Calculations on rhombohedral BaSr3In3 (space group R-3m) with r²SCAN yield a wavelength (dip in reflectance) of 540 nm and a reflectance (dip in reflectance) of 40 %.

Calculations on tetragonal ordered LaGa0.8Al0.2 (space group P4/mmm) with r²SCAN yield a wavelength (dip in reflectance) of 620 nm and a reflectance (dip in reflectance) of 57 %.

Calculations on trigonal Au6In2Ga (space group P-3m1) with r²SCAN yield a wavelength (dip in reflectance) of 540 nm and a reflectance (dip in reflectance) of 53 %.

Calculations on orthorhombic BaSrAgGe3 (space group Fmmm) with r²SCAN yield a wavelength (dip in reflectance) of 410 nm and a reflectance (dip in reflectance) of 38 %.

Calculations on tetragonal MnRuAl2 (space group P4/mmm) with r²SCAN yield a wavelength (dip in reflectance) of 600 nm and a reflectance (dip in reflectance) of 49 %.

With r²SCAN, we obtain for rhombohedral Sc8AsSe4S3 (space group R-3m) a wavelength (dip in reflectance) of 480 nm and a reflectance (dip in reflectance) of 14 %.

Calculations on tetragonal Mg2Pd5ZnB2 (space group P4/mbm) with r²SCAN yield a wavelength (dip in reflectance) of 550 nm and a reflectance (dip in reflectance) of 51 %.

Calculations on hexagonal BaMg3In2 (space group P6_3/mmc) with r²SCAN yield a wavelength (dip in reflectance) of 480 nm and a reflectance (dip in reflectance) of 56 %.

Calculations on tetragonal LaY3Ag4 (space group P4/mmm) with r²SCAN yield a wavelength (dip in reflectance) of 500 nm and a reflectance (dip in reflectance) of 36 %.

With r2SCAN+rVV10, we obtain for rhombohedral Bi2InSe4 (space group R-3m) a wavelength (dip in reflectance) of 580 nm and a reflectance (dip in reflectance) of 42 %.

With r²SCAN, we obtain for cubic Rh7Ge (space group Fm-3m) a wavelength (dip in reflectance) of 400 nm and a reflectance (dip in reflectance) of 59 %.

With r²SCAN, we obtain for monoclinic Ba2RhIn2 (space group C2/m) a wavelength (dip in reflectance) of 390 nm and a reflectance (dip in reflectance) of 42 %.

Calculations on tetragonal Ca2Au4InGe3 (space group P-4m2) with r²SCAN yield a wavelength (dip in reflectance) of 530 nm and a reflectance (dip in reflectance) of 43 %.

With r²SCAN, we obtain for tetragonal YAu8 (space group I4/mmm) a wavelength (dip in reflectance) of 420 nm and a reflectance (dip in reflectance) of 34 %.

With r²SCAN, we obtain for orthorhombic Ta2Al3 (space group Fdd2) a wavelength (dip in reflectance) of 480 nm and a reflectance (dip in reflectance) of 45 %.

With r2SCAN+rVV10, we obtain for cubic LaY6Se8 (space group Fm-3m) a wavelength (dip in reflectance) of 540 nm and a reflectance (dip in reflectance) of 7 %.